With r2SCAN+rVV10, we obtain for ZnAlAsS (Pmn2_1, orthorhombic) a unit cell volume of 673.0 Å³ and a number of formula units Z of 8.

Calculations on Cs2NaCmCl6 (Fm-3m, cubic) with r2SCAN+rVV10 yield a unit cell volume (40 atoms) of 1244 Å³.